Q: What does r2SCAN+rVV10 give for Zr2AsSe2 (R-3m, no. 166)?
A: The energy above hull is 19 meV/atom, the cohesive energy is 5.55 eV/atom, the states at Fermi level is 0.35 per eV per atom, the unenhanced Sommerfeld coefficient is 4.05 mJ/(mol K²) and the density is 5.92 g/cm³.

Q: What does r2SCAN+rVV10 give for amorphous Al55Si26P19 oxide (remark: a learned potential made the glass)?
A: The vibrational entropy at 300 K is 1.67 k_B per atom and the zero-point energy is 99.1 meV/atom.

Q: What does r2SCAN+rVV10 give for Cd3ZnTe4 (P-43m)?
A: The volume at 300 K is 33.07 Å³/atom, the density at 300 K is 5.73 g/cm³, the static bulk modulus is 45 GPa, the bulk modulus at 0 K is 44 GPa, the bulk modulus at 300 K is 44 GPa and the heat capacity at constant pressure at 300 K is 195.2 J/(mol K).

Task: estimate the r2SCAN+rVV10 result for 1T-VS2 (P-3m1).
Answer: energy above hull 27 meV/atom, cohesive energy 4.73 eV/atom, states at Fermi level 0.15 per eV per atom, unenhanced Sommerfeld coefficient 1.08 mJ/(mol K²) and density 3.62 g/cm³

Task: estimate the r2SCAN result for LaCo2Ru (R3m, no. 160).
Answer: energy above hull 103 meV/atom, cohesive energy 4.94 eV/atom, states at Fermi level 0.57 per eV per atom, unenhanced Sommerfeld coefficient 5.40 mJ/(mol K²) and density 7.69 g/cm³

Q: What does r2SCAN give for RbO2H2F (P-421m, no. 113)?
A: The isochoric heat capacity (50 K) is 36.0 J/(mol K), the isochoric heat capacity (100 K) is 61.8 J/(mol K), the isochoric heat capacity (200 K) is 81.6 J/(mol K), the isochoric heat capacity (298 K) is 91.8 J/(mol K), the isochoric heat capacity (600 K) is 113.4 J/(mol K) and the isochoric heat capacity (1000 K) is 127.8 J/(mol K).

Task: estimate the r2SCAN result for PdAgAu (C2).
Answer: energy above hull 0.0 meV/atom, cohesive energy 3.58 eV/atom, states at Fermi level 0.30 per eV per atom, unenhanced Sommerfeld coefficient 2.10 mJ/(mol K²), density 13.83 g/cm³ and formation energy with spin-orbit coupling -0.120 eV/atom

Task: estimate the r2SCAN result for Y2Ni6SiB (R-3m, no. 166).
Answer: energy above hull 55 meV/atom, cohesive energy 5.21 eV/atom, states at Fermi level 0.70 per eV per atom, unenhanced Sommerfeld coefficient 16.6 mJ/(mol K²) and density 6.85 g/cm³

Q: What does r2SCAN+U give for Sr8Fe2Ru2O13 (C2/m)?
A: The isochoric heat capacity (50 K) is 100 J/(mol K), the isochoric heat capacity (100 K) is 270 J/(mol K), the isochoric heat capacity (200 K) is 453 J/(mol K), the isochoric heat capacity (298 K) is 528 J/(mol K), the isochoric heat capacity (600 K) is 595 J/(mol K) and the isochoric heat capacity (1000 K) is 612 J/(mol K).

Q: What does r2SCAN give for Li8CdTl3 (Cm)?
A: The energy above hull is 11 meV/atom, the cohesive energy is 1.92 eV/atom, the states at Fermi level is 0.32 per eV per atom, the unenhanced Sommerfeld coefficient is 9.0 mJ/(mol K²), the density is 5.77 g/cm³ and the formation energy with spin-orbit coupling is -0.289 eV/atom.

Task: estimate the PBEsol result for PdCuSc2 (Fm-3m).
Answer: lowest optical phonon at the zone centre (negative if imaginary) 80.05 cm⁻¹, mean linear thermal expansion coefficient at 300 K 13.41 10⁻⁶/K, mean Grüneisen parameter at 300 K 1.889, heat capacity at constant pressure at 300 K 99.64 J/(mol K) and entropy at 298.15 K 155.28 J/(mol K)

Task: estimate the r2SCAN result for YNiPd2Ga4 (R-3m, no. 166).
Answer: energy above hull 90 meV/atom, cohesive energy 4.15 eV/atom, states at Fermi level 0.39 per eV per atom, unenhanced Sommerfeld coefficient 7.44 mJ/(mol K²) and density 8.12 g/cm³

Q: What does PBEsol+DMFT give for the (11-20) surface of TiCoSi4 (R-3m) (3.6 Å film)?
A: The electronic heat capacity coefficient γ is 10.278 mJ/(mol K²).

Task: estimate the r2SCAN result for La2PtGa3 (Pmm2).
Answer: energy above hull 43 meV/atom, cohesive energy 4.60 eV/atom, states at Fermi level 0.81 per eV per atom, unenhanced Sommerfeld coefficient 11.52 mJ/(mol K²), density 8.03 g/cm³ and formation energy with spin-orbit coupling -0.923 eV/atom

Task: estimate the r2SCAN result for Ti3GaN (P4/mbm, no. 127).
Answer: energy above hull 75 meV/atom, cohesive energy 5.44 eV/atom, states at Fermi level 0.58 per eV per atom, unenhanced Sommerfeld coefficient 6.80 mJ/(mol K²) and density 5.52 g/cm³

Q: What does PBEsol give for TaNb3As4 (C2, no. 5)?
A: The mean linear thermal expansion coefficient at 300 K is 6.054 10⁻⁶/K, the mean Grüneisen parameter at 300 K is 1.472, the heat capacity at constant pressure at 300 K is 184.56 J/(mol K) and the entropy at 298.15 K is 222.80 J/(mol K).

Task: estimate the r2SCAN result for AgCu2MnSe4 (I-42m, no. 121).
Answer: vibrational entropy (50 K) 63.2 J/(mol K), vibrational entropy (100 K) 141.6 J/(mol K), vibrational entropy (200 K) 256.0 J/(mol K), vibrational entropy (298 K) 330.4 J/(mol K), vibrational entropy (600 K) 466.4 J/(mol K) and vibrational entropy (1000 K) 567.2 J/(mol K)

Q: What does r2SCAN give for LaPt2Ga (Pnma, no. 62)?
A: The energy above hull is 14 meV/atom, the cohesive energy is 5.64 eV/atom, the states at Fermi level is 0.38 per eV per atom, the unenhanced Sommerfeld coefficient is 3.60 mJ/(mol K²), the density is 12.53 g/cm³ and the formation energy with spin-orbit coupling is -1.073 eV/atom.

Task: estimate the r2SCAN result for La2NiPdN (P4/mmm, no. 123).
Answer: energy above hull 98 meV/atom, cohesive energy 5.16 eV/atom, states at Fermi level 0.63 per eV per atom, unenhanced Sommerfeld coefficient 7.40 mJ/(mol K²) and density 7.67 g/cm³

Q: What does PBEsol+DMFT give for CoTl2 (Fddd, no. 70)?
A: The electronic heat capacity coefficient γ is 29.547 mJ/(mol K²).

As measured, GaP (F-43m) has a linear thermal expansion coefficient of 5.3 10⁻⁶/K (zincblende, 300 K), a Grüneisen parameter of 0.76 (high-temperature value, thermal expansion), a heat capacity of 44.4 J/(mol K) (298 K) and a standard entropy of 53.2 J/(mol K) (298 K).
Q: What does PET-OMAD-S (machine-learned potential) give for zincblende GaP (F-43m, no. 216)?
A: The mean linear thermal expansion coefficient at 300 K is 4.801 10⁻⁶/K, the mean Grüneisen parameter at 300 K is 0.625, the heat capacity at constant pressure at 300 K is 44.02 J/(mol K) and the entropy at 298.15 K is 54.30 J/(mol K).

Q: What does PBEsol+DMFT give for PdSe2 (Pa-3)?
A: The electronic heat capacity coefficient γ is 5.562 mJ/(mol K²).

Task: estimate the PBEsol result for delta-WN (P-6m2).
Answer: mean linear thermal expansion coefficient at 300 K 8.090 10⁻⁶/K, thermal expansion coefficient across the c axis at 300 K 5.490 10⁻⁶/K, thermal expansion coefficient along the c axis at 300 K 13.29 10⁻⁶/K, mean Grüneisen parameter at 300 K 2.855, heat capacity at constant pressure at 300 K 42.78 J/(mol K) and entropy at 298.15 K 47.52 J/(mol K)

Task: estimate the r2SCAN+rVV10 result for C10H8Cl2MnN2 (Pban, no. 50).
Answer: vibrational entropy (50 K) 30 J/(mol K), vibrational entropy (100 K) 87 J/(mol K), vibrational entropy (200 K) 189 J/(mol K), vibrational entropy (298 K) 271 J/(mol K), vibrational entropy (600 K) 481 J/(mol K) and vibrational entropy (1000 K) 695 J/(mol K)